Computed values

| Formula | Space group | Case | Functional | Fraction of the scattering of heat-carrying phonons arising from four-phonon (4ph) processes in an HSE06 Boltzmann transport calculation at 300 K [%] | Mean free path above which phonons carry half of the heat at 300 K (Boltzmann transport, HSE06) [nm] |
|---|---|---|---|---|---|
| spinel CrLiGeO4 | Imma, no. 74 | temperature: 300 | hybrid DFT (HSE06) | 2.0 | 128.4 |
| Ti2Ni3Li5O10 | P-1, no. 2 | temperature: 300 | hybrid DFT (HSE06) | 9.3 | 30.7 |
| CrFeO3 | R3c, no. 161 | temperature: 300 | hybrid DFT (HSE06) | 3.7 | 93.8 |